1. Sc7AlN8 [Cmmm, #65]: PET-OMAD-S (machine-learned potential) cell volume 345.9 Å³, number of formula units Z 2
2. TiRhCoSn [F-43m, #216]: r2SCAN meta-GGA (remark: not the ground state) cell volume 240.2 Å³, number of atoms in the cell 16